Q: What does optPBE-vdW give for tetragonal AuCuInGaSe4 [I-4]?
A: The cell volume V is 414.0 Å³, the number of formula units Z is 2 and the volume per atom is 25.88 Å³.

Q: What does DFT-LDA give for trigonal In2PAs [P3m1]?
A: The volume of the conventional unit cell is 103.3 Å³, the number of atoms in the cell is 4 and the volume per atom is 25.84 Å³.

Task: estimate the r2SCAN meta-GGA result for trigonal Ba2MgSn6 [P-3m1].
Answer: unit cell volume 274.1 Å³ and number of formula units Z 1

Q: What does CHGNet 0.3.0 (machine-learned potential) give for rhombohedral MgSi2 [R-3m]?
A: The unit-cell volume (hexagonal axes, Z = 3) is 175.5 Å³.

Q: What does r2SCAN+rVV10 give for Sc2GeTe4 [R-3m]?
A: The unit cell volume (hexagonal axes, Z = 3) is 613.4 Å³ and the volume per atom is 29.21 Å³.

Task: estimate the r2SCAN meta-GGA result for tetragonal TiCu2 [I4/mmm].
Answer: cell volume V 79.08 Å³ and number of formula units Z 2

Task: estimate the r2SCAN+rVV10 result for monoclinic C5H3Ag2N3O5 [P21/c].
Answer: unit cell volume (Z = 4) 765.4 Å³

Task: estimate the r2SCAN meta-GGA result for monoclinic Hg4SSe3 [Cm].
Answer: conventional cell volume (16 atoms) 458.1 Å³ and volume per atom 28.63 Å³

Q: What does r2SCAN meta-GGA give for monoclinic Mg4WTe3O16 [C2]?
A: The unit-cell volume is 525.4 Å³, the number of formula units Z is 2 and the volume per atom is 10.95 Å³.

Task: estimate the HISS result for ZrNb2Cd [P42/mmc].
Answer: unit-cell volume 155.2 Å³ and number of atoms in the cell 8

Q: What does r2SCAN meta-GGA give for tetragonal K2LiCaAu [P4/nmm]?
A: The cell volume is 1652 Å³ and the number of atoms in the cell is 40.

Task: estimate the vdW-DF3-opt2 result for orthorhombic scandium oxychloride (ScOCl) [Pmmn].
Answer: unit cell volume 110.2 Å³ and number of formula units Z 2

Task: estimate the PBE+D3(BJ) result for SbB5N6 [Amm2].
Answer: unit cell volume 252.5 Å³ and number of atoms in the cell 24

Task: estimate the MACE-MPA-0 (machine-learned potential) result for rhombohedral CaTi4S8 [R-3m].
Answer: unit cell volume (hexagonal axes, Z = 3) 826.6 Å³

Task: estimate the r2SCAN+U+rVV10 result for monoclinic Na2CrCl4 [P21/c].
Answer: unit cell volume (Z = 2) 307.4 Å³

Q: What does r2SCAN+rVV10 give for trigonal CuMnOSe [P-3m1]?
A: The unit cell volume is 123.8 Å³ and the number of formula units Z is 2.